Calculated properties

According to r²SCAN, the 119Sn Mössbauer effect in SnPd₄Ba₂As₃ [P4̄m2, #115] has a Sn Mössbauer shift δ (w.r.t. CaSnO₃ or SnO₂) of 2.20 mm/s, a quadrupole splitting ΔE_Q of Sn of 1.71 mm/s, a V_zz at the Sn nucleus of -20.6 ×10²¹ V/m² and a Sn quadrupolar asymmetry parameter η_Q of 0.00.
At the HSE06 level, the lithium self-interstitial in antifluorite Li₂O shows a (+/0) charge transition level above the VBM of 6.52 eV and a (+/0) charge transition level below the CBM of 0.14 eV.
According to r²SCAN, RhCdF₆ [R3̄, #148] has a mean atomic volume of 13.7 Å³ per atom.
At the r²SCAN level, an isolated Sb solute atom in Al₂Sr₃Ge₂ [Immm, #71] (remark: it replaces Ge) shows a heat of solution ΔH_sol at the solubility limit of 0.66 eV and a ΔV of 8.5 Å³ per solute atom.
According to r2SCAN+rVV10, SrAgMnTe3 [P21/m] has a Mn local moment of 4.19 Bohr magnetons.
According to HSE06, AgAlTe2 [I-42d] (at 4.5 GPa) has a volumetric strain of -7.806 %.
According to r2SCAN+rVV10, amorphous Ta82Al18 oxide (remark: a learned potential made the glass) has a mass density of 7.015 g/cm3, a modulus of elasticity of 92.220 GPa, an average number of nearest neighbors per cation of 5.422, an average bond length of 1.934 angstrom and a formation energy per atom of -3.042 eV atom⁻¹.
At the LDA level, CuPdV₃ [I4mm, #107] shows an electronic density of states near the Fermi level (within about 0.2 eV) of 0.913 states/eV per atom.
At the r2SCAN+rVV10 level, PdSb₂(111) on top of Ta₂N(0001) shows a work of separation of 3.28 J m-2 and a d_min (film–substrate) of 2.54 angstrom.
According to HSE06, silver-site strontium in 3R-ScAgO₂ (remark: further charges may be stable) has a (+/0) charge transition level above the VBM of 3.15 eV and a (+/0) charge transition level below the CBM of 0.36 eV.
At the GGA-PBEsol level, KHS [Cmcm, #63] shows a mean atomic volume of 21.6 Å³ per atom.
At the r2SCAN+rVV10 level, Cu(100) on top of PtS(101) (remark: this method failed a lab check: work of separation) shows a work of separation of 2.20 J m-2.